First-principles data

With HSE06, we obtain for Na$_{2}$MnCl$_{4}$ in #65 a largest unsigned sphere-projected magnetic moment among manganese sites of 4.51 μ_B.

Calculations on Bi2CoTiO6 in R3 with HSE06 yield a largest unsigned sphere-projected magnetic moment among cobalt sites of 2.60 μ_B.

Calculations on Na$_{4}$FeRhO$_{6}$ in #5 with HSE06 yield a largest unsigned sphere-projected magnetic moment among iron sites of 4.03 μ_B and a largest unsigned sphere-projected magnetic moment among rhodium sites of 1.04 μ_B.

With HSE06, we obtain for RbHgPdF$_{6}$ in #5 a largest unsigned sphere-projected magnetic moment among palladium sites of 0.62 μ_B and a largest unsigned sphere-projected magnetic moment among fluorine sites of 0.11 μ_B.

With HSE06, we obtain for Cr1 F6 K2 Rb1 in P2_1/c a largest unsigned sphere-projected magnetic moment among chromium sites of 2.44 μ_B.

Calculations on Au(AsF$_{6}$)F in #74 with HSE06 yield a largest unsigned sphere-projected magnetic moment among gold sites of 0.55 μ_B.

With HSE06, we obtain for Cr$_{2}$AlSi$_{3}$ in #99 a largest unsigned sphere-projected magnetic moment among chromium sites of 0.99 μ_B.

With HSE06, we obtain for Mg2FeTeO6 in P1 a largest unsigned sphere-projected magnetic moment among iron sites of 3.41 μ_B.

Calculations on Ni$_{2}$MnF$_{6}$ in #162 with HSE06 yield a largest unsigned sphere-projected magnetic moment among manganese sites of 4.30 μ_B and a largest unsigned sphere-projected magnetic moment among nickel sites of 1.75 μ_B.

Calculations on Ca$_{3}$Ag$_{5}$F$_{12}$ in #189 with HSE06 yield a largest unsigned sphere-projected magnetic moment among silver sites of 0.22 μ_B.

Calculations on Ag$_{2}$ScF$_{6}$ in #58 with HSE06 yield a largest unsigned sphere-projected magnetic moment among silver sites of 0.34 μ_B.

Calculations on Mg$_{4}$FeO$_{5}$ in #2 with HSE06 yield a largest unsigned sphere-projected magnetic moment among iron sites of 3.46 μ_B.

Calculations on Sr2Ti6O13 in C2/m with HSE06 yield a largest unsigned sphere-projected magnetic moment among titanium sites of 0.48 μ_B.

Calculations on BaSr7MnTi7O24 in R3m with HSE06 yield a largest unsigned sphere-projected magnetic moment among manganese sites of 2.62 μ_B.

Calculations on HgNi$_{2}$I$_{6}$ in #162 with HSE06 yield a largest unsigned sphere-projected magnetic moment among nickel sites of 1.56 μ_B.

Calculations on ZnMnO(AsO$_{4}$) in #62 with HSE06 yield a largest unsigned sphere-projected magnetic moment among manganese sites of 3.36 μ_B.

With HSE06, we obtain for CsRbCo$_{2}$Br$_{8}$ in #2 a largest unsigned sphere-projected magnetic moment among cobalt sites of 2.87 μ_B and a largest unsigned sphere-projected magnetic moment among bromine sites of 0.16 μ_B.

Calculations on Mn$_{2}$(CO$_{3}$)$_{3}$ in #1 with HSE06 yield a largest unsigned sphere-projected magnetic moment among manganese sites of 3.40 μ_B.

With HSE06, we obtain for Ni5PtSe8 in F-43m a largest unsigned sphere-projected magnetic moment among nickel sites of 1.17 μ_B, a largest unsigned sphere-projected magnetic moment among platinum sites of 0.45 μ_B and a largest unsigned sphere-projected magnetic moment among selenium sites of 0.13 μ_B.

Calculations on Mn$_{2}$SnF$_{8}$ in #12 with HSE06 yield a largest unsigned sphere-projected magnetic moment among manganese sites of 4.26 μ_B.

Calculations on MgMn$_{4}$Si$_{8}$O$_{22}$ in #1 with HSE06 yield a largest unsigned sphere-projected magnetic moment among manganese sites of 4.15 μ_B.

With HSE06, we obtain for K3V3O8 in P-3m1 a largest unsigned sphere-projected magnetic moment among vanadium sites of 1.51 μ_B.

Calculations on Ba$_{2}$NiRhO$_{6}$ in #225 with HSE06 yield a largest unsigned sphere-projected magnetic moment among nickel sites of 1.73 μ_B, a largest unsigned sphere-projected magnetic moment among rhodium sites of 1.33 μ_B and a largest unsigned sphere-projected magnetic moment among oxygen sites of 0.24 μ_B.

Calculations on CsTi$_{3}$F$_{9}$ in #12 with HSE06 yield a largest unsigned sphere-projected magnetic moment among titanium sites of 0.99 μ_B.